Simulation summary

* Al$_2$GaP$_3$ [P3m1]: PET-MAD-S 1.6 (machine-learned potential) formation energy -0.67 eV per atom